DFT results

DFT (r2SCAN) gives Ba2YCu5S6 (C2/m) a specific heat at constant volume at 298 K of 0.374 J/g·K. r2SCAN+rVV10 with HSE06 band edges predicts that an antimony atom occupying a tin lattice site (Sb_Sn) in SnPO₃F (No. 14) (in the growth that favours it most) (remark: further charges may be stable) has a formation energy in the +1 charge state with the Fermi level at the valence band maximum of -1.18 eV, a formation energy in the 0 charge state with the Fermi level at the valence band maximum of 1.77 eV and a formation energy in the -1 charge state with the Fermi level at the valence band maximum of 4.87 eV.